Calculations on Ra2MgPtO6 [Fm-3m] with r2SCAN meta-GGA yield a Curie temperature TC of 278 K, a mean-field ordering temperature of 353 K, a Curie–Weiss temperature of 353 K and a magnon bandwidth of 126 meV.

With r2SCAN meta-GGA, we obtain for Co2CrAl [P4/mmm] a Curie temperature TC of 326 K, a mean-field ordering temperature of 482 K, a Curie–Weiss temperature of 435 K and a magnon bandwidth of 574 meV. In experiments on Co2CrAl (L2_1, Fm-3m), the Curie temperature is 334 K (polycrystal, annealed 1200 K, 24 h).